Zn2(NH2)F3 (space group Cm, No. 8) by GGA-PBEsol → magnetic moment 0.00 μB per formula unit
La2NiSnO6 (space group P4/mmm, No. 123) by AM05 (remark: another spin order may be lower) → total spin moment 0.51 μB per formula unit
Cu2Mg4V2O11 (space group C2/m, No. 12) by HSE → M_tot 0.00 μB per formula unit
Fe9Co2Pd (space group P4/mmm, No. 123) by LDA (remark: another spin order may be lower) → net magnetic moment 25.40 μB/formula unit
Tl13Sb5O2 (space group P2/c, No. 13) by r2SCAN+rVV10 → net moment per formula unit 0.00 μB
TiNb4GaSn2 (space group I4/mcm) by r²SCAN → total magnetic moment per formula unit 0.00 μB
FeCo3Ni2 (space group Cmmm, No. 65) by LDA → total magnetic moment per formula unit 8.52 μB
L21 TmPd2Sn by r2SCAN+rVV10 (remark: 4f moments left out) → net magnetic moment 0.00 μB per formula unit
K2CoIO6 (space group I4/mmm, No. 139) by r2SCAN+rVV10 → total magnetic moment 0.00 μB/formula unit
LaB2 (space group P6/mmm, No. 191) by r²SCAN → M_tot 0.00 μB per formula unit
Ti2VRu6SnGe2 (space group I4/mmm, No. 139) by GGA-PBEsol (remark: the magnetic order is undecided) → magnetic moment 0.00 μB per formula unit
Mn5CuAu3 (space group Amm2, No. 38) by r²SCAN → magnetic moment 0.00 μB per formula unit
Fe5Si (space group Cmmm, No. 65) by r²SCAN → net moment 12.51 μB/formula unit
Sr3CaO4 (space group Pm-3m, No. 221) by r²SCAN → magnetic moment 0.00 μB per formula unit
CrMo2C2 (space group C2/m, No. 12) by HSE12 (remark: another spin order may be lower) → net magnetic moment 2.09 μB/formula unit
Rb4LaBi(IO3)10 (space group C2) by r2SCANh → total spin moment 0.00 μB/formula unit